Q: What does AM05 give for Br<sub>6</sub>Ca<sub>2</sub>Sr in #189?
A: The cell volume (Z = 1) is 252.7 Å³.

Task: estimate the DFT-PBEsol result for ordered Si<sub>1.5</sub>Ge<sub>0.5</sub>C in #25 (remark: doubtful: the k-mesh, or the interpolation on it, may be too coarse).
Answer: unit cell volume 156.9 Å³ and number of atoms in the cell 12

Task: estimate the DFT (r2SCAN) result for Co<sub>3</sub>CuGe<sub>4</sub>La<sub>2</sub> in #115.
Answer: unit cell volume 176.0 Å³, number of atoms in the cell 10 and volume per atom 17.60 Å³

Task: estimate the vdW-DF-C09 result for RuW in #187.
Answer: cell volume V 29.30 Å³, number of atoms in the cell 2 and volume per atom 14.65 Å³

Task: estimate the HISS result for GeRu<sub>6</sub>Si<sub>2</sub> in #189.
Answer: unit-cell volume 119.3 Å³ and number of formula units Z 1

Task: estimate the HSE06+D3 result for beta-InSe in #194.
Answer: conventional cell volume 242.0 Å³ and number of formula units Z 4

Q: What does vdW-DF2 give for BaP in #12?
A: The volume of the unit cell is 268.5 Å³ and the number of formula units Z is 4.

Q: What does r²SCAN+rVV10 give for CsSbSn in #186?
A: The volume of the conventional unit cell is 244.3 Å³ and the number of atoms in the cell is 6.

Task: estimate the DFT-PBE result for MoW in #74.
Answer: volume of the unit cell 127.9 Å³, number of formula units Z 4 and volume per atom 15.99 Å³

Q: What does HSE12s give for Co<sub>2</sub>P<sub>2</sub>Y in #139?
A: The unit cell volume (Z = 2) is 137.0 Å³.

Q: What does r²SCAN+SOC give for hcp Au in #194?
A: The unit-cell volume (2 atoms) is 34.81 Å³ and the volume per atom is 17.41 Å³.

Task: estimate the rev-vdW-DF2 result for HfS<sub>8</sub>Ti<sub>2</sub>Zr in #10.
Answer: cell volume (12 atoms) 245.6 Å³

Task: estimate the PET-OMat-S (machine-learned potential) result for FeCo2O4 in Fd-3m.
Answer: volume of the unit cell 557.7 Å³ and number of formula units Z 8

Task: estimate the DFT-PBE result for Ba<sub>2</sub>CrNbO<sub>6</sub> in #225.
Answer: unit-cell volume (Z = 4) 529.2 Å³

Task: estimate the DFT (r2SCAN) result for CaNd<sub>3</sub>O<sub>12</sub>Ru<sub>4</sub> in #6.
Answer: cell volume V (20 atoms) 239.6 Å³

Task: estimate the DFT (r2SCAN) result for Ag2GeS3 in Cc.
Answer: cell volume V 532.1 Å³, number of formula units Z 4 and volume per atom 22.17 Å³

Task: estimate the DFT (r2SCAN) result for AgAlPd<sub>2</sub> in #123.
Answer: unit cell volume (4 atoms) 60.24 Å³ and volume per atom 15.06 Å³

Q: What does r²SCAN+rVV10 give for Ag<sub>3</sub>Al<sub>2</sub>InSe<sub>6</sub> in #82?
A: The volume of the conventional unit cell (Z = 4) is 1217 Å³.

Q: What does DFT-PBEsol give for Al<sub>5</sub>As<sub>5</sub>B<sub>2</sub>Sb<sub>2</sub> in #160?
A: The unit-cell volume (hexagonal axes) is 900.2 Å³, the number of atoms in the cell is 42 and the volume per atom is 21.43 Å³.

Q: What does DFT-PBE give for AgCs<sub>2</sub>KTe in #36?
A: The volume of the conventional unit cell (20 atoms) is 1076 Å³.

Q: What does r²SCAN+rVV10 give for Br<sub>2</sub>Fe<sub>2</sub>N in #139?
A: The conventional cell volume (Z = 2) is 191.9 Å³.

Task: estimate the DFT-PBE result for AgSeTl in #62.
Answer: cell volume V (Z = 4) 304.8 Å³

Task: estimate the DFT (r2SCAN) result for AgLi<sub>2</sub>O<sub>4</sub>P in #121.
Answer: unit cell volume 172.1 Å³ and number of formula units Z 2

Q: What does DFT-PBEsol give for HfNb2Mo8 in C2/m?
A: The unit-cell volume (Z = 2) is 353.2 Å³.